{"compound": "Y2AuZn", "space_group": "P4/mmm", "method": "DFT-r2SCAN", "bulk modulus [GPa]": 80}
{"compound": "ErZrRu2", "space_group": "Fm-3m", "method": "r²SCAN+U", "bulk modulus [GPa]": 161}
{"compound": "W2Mo2SiGe7", "space_group": "I4mm", "method": "DFT-PBEsol", "bulk modulus [GPa]": 190}
{"compound": "Hf3IrN", "space_group": "Cmcm", "method": "DFT-r2SCAN", "bulk modulus [GPa]": 201}
{"compound": "Ag2TlInI4", "space_group": "P2/m", "method": "DFT-PBEsol", "bulk modulus [GPa]": 30}
{"compound": "AgAlSnS4", "space_group": "I-4", "method": "DFT-r2SCAN", "bulk modulus [GPa]": 36}
{"compound": "Ba14Sn3As12", "space_group": "R3", "method": "r²SCAN+rVV10", "bulk modulus [GPa]": 36}
{"compound": "Sr2AgAuSb2", "space_group": "P-6m2", "method": "r²SCAN+rVV10", "bulk modulus [GPa]": 53}
{"compound": "Sc7As3Se6", "space_group": "P4/mmm", "method": "DFT-r2SCAN", "bulk modulus [GPa]": 76}
{"compound": "MgIrAgIn", "space_group": "F-43m", "method": "DFT-r2SCAN", "bulk modulus [GPa]": 128}
{"compound": "LuBrI2", "space_group": "P21/m", "method": "DFT-PBEsol", "bulk modulus [GPa]": 9}
{"compound": "Mg4LaZn", "space_group": "P4/mmm", "method": "DFT-PBEsol", "bulk modulus [GPa]": 40}